[PET-OMat-S (machine-learned potential)] LaCu2HgSi (I4mm), on the lattice of LaZn2HgSi: lowest optical-branch frequency at the BZ center (negative for an imaginary mode) = 45.97 cm^-1
[HSE] Ca2Te3Y (P-3m1, #164): lowest optical-branch frequency at the BZ center (negative for an imaginary mode) = 71.78 cm^-1
[GGA-PBEsol] MgSe3TeZn3 (Amm2, #38), biaxial ε∥ = -1.5%, (001) plane: lowest optical-branch frequency at the BZ center (negative for an imaginary mode) = 45.15 cm^-1
[PET-MAD-S 1.6 (machine-learned potential)] IrPt10Rh (C2/m, #12): lowest optical-branch frequency at the BZ center (negative for an imaginary mode) = 78.88 cm^-1
[MACE-MPA-0 (machine-learned potential)] Ge2Mn2STe3 (R3m, #160) (remark: not the ground state): lowest optical-branch frequency at the BZ center (negative for an imaginary mode) = 30.18 cm^-1
[r²SCAN] MoTa4Ti (C2/m, #12), -0.75% axial strain in the [100] direction: lowest optical-branch frequency at the BZ center (negative for an imaginary mode) = 104.0 cm^-1
[r2SCAN+rVV10] I2Pb2Te (R-3m, #166): lowest optical-branch frequency at the BZ center (negative for an imaginary mode) = 39.62 cm^-1
[PET-MAD-S 1.6 (machine-learned potential)] ordered Sn0.4Ge0.2Si0.4 (R-3m, #166), biaxial ε∥ = +1.6%, (0001) plane: lowest optical-branch frequency at the BZ center (negative for an imaginary mode) = 33.00 cm^-1
[GGA-PBEsol] Ag2CdTe4V (I-42m, #121), -1% axial strain in the [001] direction: lowest optical-branch frequency at the BZ center (negative for an imaginary mode) = 29.56 cm^-1
[PET-OMAD-S (machine-learned potential)] A15 V3Ir (Pm-3n), +1.2% biaxial strain in the (111) plane: lowest optical-branch frequency at the BZ center (negative for an imaginary mode) = 127.9 cm^-1
[HSE] SiGe7 (P-4m2): lowest optical-branch frequency at the BZ center (negative for an imaginary mode) = 75.32 cm^-1
[GGA-PBEsol] Hg8Ge (I4/mmm): lowest optical-branch frequency at the BZ center (negative for an imaginary mode) = -39.29 cm^-1